DFT results

[SevenNet-l3i5 (machine-learned potential)] B4 MgO: unit cell volume (4 atoms) = 48.84 Å³
[PET-MAD-S 1.6 (machine-learned potential)] Au2GeSe3 (P31m): volume of the unit cell = 308.8 Å³, number of formula units Z = 2
[GGA-PBE] CeAsO (P4/nmm): unit cell volume (6 atoms) = 105.1 Å³, volume per atom = 17.52 Å³
[SevenNet-0+D3(BJ) (machine-learned potential)] SrLaScO4 (I4mm): unit cell volume = 204.2 Å³, number of formula units Z = 2, volume per atom = 14.58 Å³
[HSE06] AuGaTe2 (I-42d): unit cell volume = 480.0 Å³, number of formula units Z = 4
[r²SCAN] Mn3CuC (Pm-3m): unit cell volume = 61.60 Å³, number of formula units Z = 1
[PET-OMat-S (machine-learned potential)] Na2LiNi3O6 (P-1): unit cell volume (Z = 1) = 116.9 Å³
[GGA-PBEsol] Co2PdPtNi8 (C2/m): unit cell volume (Z = 2) = 269.3 Å³
[LDA+U] Ba2TiSnO6 (P4/mmm): cell volume V (Z = 1) = 129.4 Å³
[r2SCAN+U] SrLaNbVO6 (Pc): cell volume V (20 atoms) = 256.0 Å³
[GGA-PBEsol] Ti4O5 (I4/m): conventional cell volume = 176.6 Å³, number of atoms in the cell = 18, volume per atom = 9.812 Å³
[r²SCAN] Cd3Zn2S2Se3 (R3m): cell volume V (hexagonal axes) = 748.3 Å³, number of formula units Z = 3, volume per atom = 24.94 Å³